DFT results

Calculations on Ga3Al2Bi3Sb2 (C2) with BEEF-vdW yield a lowest optical phonon at the zone centre (negative if imaginary) of 48.41 cm⁻¹.
With r²SCAN, we obtain for Nb2BaXe5F22 (#69) a volume of 19.4 Å³ per atom.
With r²SCAN, we obtain for Y2Ti2SiO9 (C2/m) a hole mass (at 6° from the normal to the bc plane) of 4.8 m_e, a hole mass (at 6° from c) of 6.4 m_e and a hole mass (along b) of 9.1 m_e.
With r²SCAN, we obtain for the (100) surface plane of SnSr2Ge (#11) (terminated by Sn over Sr) a tensile surface stress averaged over directions of 0.2 N/m.
With r²SCAN+rVV10, we obtain for SnBa2Se3F2 (#62) (at 300 K) a frequency below which heat is carried (50%) of 36 cm-1 and a frequency below which heat is carried (90%) of 91 cm-1.
Calculations on a Si-on-Ga substitution (Si_Ga) in AlGaF6 (#148) with r²SCAN with HSE06 band edges (remark: further charges may be stable) yield a unpaired electrons (charge +1) of 0.00 and a unpaired electrons (charge 0) of 1.
With r²SCAN, we obtain for CuRh5Fe4 (#123) a mean Bader basin volume (Fe) of 10.2 Å³, a mean Bader basin volume (Rh) of 16.2 Å³ and a mean Bader basin volume (Cu) of 10.8 Å³.
With r²SCAN, we obtain for the 121Sb Mössbauer spectrum of HfZrCSb (P-6m2) a mean isomer shift against InSb of 0.46 mm/s.
With r²SCAN+SOC, we obtain for SmIrPt (Imma) (on the lattice of LaIrPt) a net moment of 1.84 μB per atom.
Calculations on Fm-3m SrSe(100) on I4/mmm Sr3Ti2O7(001) with r²SCAN+rVV10 yield a work of separation of 0.45 J/m², a shortest distance across of 2.50 Å and an interface dipole of 0.59 eV.
Calculations on C15H15NO3S (#2) with r²SCAN + spin-orbit coupling yield a valence spin splitting of 0.00 meV, a valence spin splitting coefficient α of 0.00 eV Å, a conduction spin splitting of 0.00 meV and a conduction spin splitting coefficient α of 0.00 eV Å.
With r²SCAN, we obtain for Pt3VCa2Si4 (#115) a field gradient Vzz (Ca) of 0.83 ×10²¹ V/m², a field gradient's asymmetry (Ca) of 0.15, a quadrupole coupling size (Ca) of 0.819 MHz, a highest NQR line (Ca) of 0.175 MHz, a field gradient Vzz (V) of 1.53 ×10²¹ V/m² and a field gradient's asymmetry (V) of 0.00.